DFT results

[phonons at Γ and the response to a field (r²SCAN+rVV10)] CdAl₄Sb₄S (I4̄), temperature: 600, bands: hse06, carriers: holes, doping: 19: static dielectric constant εs (AMSET input) = 13.0, effective energy of the polar optical phonons = 37 meV
[phonons at Γ and the response to a field (r²SCAN+rVV10)] Cd₃ZnSe₄ (P4̄3m): static dielectric constant εs (AMSET input) = 9.8, effective energy of the polar optical phonons = 26 meV
[phonons at Γ and the response to a field (r²SCAN+rVV10)] CaBi₂Te₄ (R3̄m): static dielectric constant εs (AMSET input) = 36.7, effective energy of the polar optical phonons = 16 meV
[phonons at Γ and the response to a field (r²SCAN)] BiGa2S4 (P4/nnc): static dielectric constant εs (AMSET input) = 14.6, effective energy of the polar optical phonons = 28 meV
[phonons at Γ and the response to a field (r²SCAN+U)] Cu₂MoO₄ (P2/c), temperature: 900, bands: hse06, carriers: holes, doping: 19: static dielectric constant εs (AMSET input) = 11.9, effective energy of the polar optical phonons = 51 meV
[phonons at Γ and the response to a field (r²SCAN+rVV10)] Y₃Au₃Bi₄ (I4̄3d), temperature: 300, bands: hse06, carriers: holes, doping: 19: static dielectric constant εs (AMSET input) = 37.7, effective energy of the polar optical phonons = 14 meV
[phonons at Γ and the response to a field (r²SCAN+rVV10)] HgZn₃Se₄ (Pmn2₁), temperature: 600, bands: hse06, carriers: holes, doping: 19: static dielectric constant εs (AMSET input) = 11.3, effective energy of the polar optical phonons = 22 meV